We ran SOGGA11-X on AlTlPAs [Cc, no. 9] and found that its unit cell volume (16 atoms) is 400.2 Å³.

We ran GGA-PBE on Al2TeO6 [Cmmm, no. 65] and found that its conventional cell volume is 364.0 Å³, its number of atoms in the cell is 36 and its volume per atom is 10.11 Å³.

When Cu2MgO3 [Cmc21, no. 36] is calculated with MACE-MPA-0 (machine-learned potential), the unit cell volume is 285.1 Å³ and the number of formula units Z is 4.

When ErOs2Si2 [I4/mmm] is calculated with GGA-PBE, the cell volume V (10 atoms) is 166.8 Å³.

When LiAt [F-43m, no. 216] is calculated with PET-MAD-S 1.6 (machine-learned potential), the cell volume is 295.8 Å³ and the number of formula units Z is 4.

We ran r²SCAN on Cs2Sr3I8 [R-3m] and found that its unit cell volume (hexagonal axes) is 2414 Å³, its number of atoms in the cell is 39 and its volume per atom is 61.91 Å³.

When Sn2LaCaO6 [R32, no. 155] is calculated with GGA-PBE, the cell volume V (hexagonal axes, Z = 3) is 428.5 Å³.

We ran r²SCAN on Ni4Pt2Co2SiGe3 [I4mm, no. 107] and found that its cell volume V is 301.6 Å³ and its number of formula units Z is 2.

When brucite MgH2O2 is calculated with LDA, the volume of the conventional unit cell is 36.59 Å³, the number of atoms in the cell is 5 and the volume per atom is 7.319 Å³.

When Ba2Fe2SiO7 [P21] is calculated with r²SCAN+U, the volume of the conventional unit cell is 380.2 Å³ and the number of formula units Z is 2.

When Sn2Cu3Co3 [Pmmm, no. 47] is calculated with GGA-PBEsol, the unit cell volume is 102.9 Å³ and the number of formula units Z is 1.

We ran r²SCAN on Ni2Cu2AgCa [Imm2, no. 44] and found that its cell volume V is 171.7 Å³ and its number of atoms in the cell is 12.

When CsReO4 [Pnma] is calculated with r²SCAN, the conventional cell volume (24 atoms) is 493.4 Å³.

When NiAs-type BaO [P63/mmc, no. 194] is calculated with optB88-vdW, the conventional cell volume (Z = 2) is 83.37 Å³.

We ran GGA-PBEsol on LaYCu2S2Te2 [Pc] and found that its unit cell volume is 347.2 Å³ and its number of formula units Z is 2.

When MnCoSr2O5 [P4/mmm, no. 123] is calculated with r²SCAN, the unit cell volume is 225.0 Å³ and the number of atoms in the cell is 18.

We ran r²SCAN on Ti4SiN3 [R-3m] and found that its cell volume V (hexagonal axes) is 264.1 Å³ and its number of atoms in the cell is 24.

We ran EAM (force field) on NiPdFe2 [P4/mmm, no. 123] (remark: doubtful: it relaxed to a cell whose proportions differ from the given one's by over 8%) and found that its volume of the unit cell (Z = 3) is 148.0 Å³.

We ran r²SCAN on GaZr2N [R-3m, no. 166] and found that its volume of the conventional unit cell (hexagonal axes) is 192.7 Å³, its number of atoms in the cell is 12 and its volume per atom is 16.06 Å³.

We ran SCAN on Al4AgNi2Co [P4/mmm, no. 123] and found that its volume of the conventional unit cell (8 atoms) is 99.58 Å³.

When InLiS2 [I41/amd, no. 141] is calculated with GGA-PBEsol, the unit cell volume (Z = 4) is 296.7 Å³.

When PtCoY2C [P4/mmm, no. 123] is calculated with r²SCAN, the cell volume V (5 atoms) is 87.51 Å³ and the volume per atom is 17.50 Å³.

When Al2Ga3InN6 [P31m, no. 157] is calculated with r²SCAN+rVV10, the volume of the conventional unit cell (Z = 1) is 138.8 Å³.

When KAg(NO3)4 [P21/c] is calculated with r²SCAN, the volume of the conventional unit cell (Z = 2) is 518.0 Å³.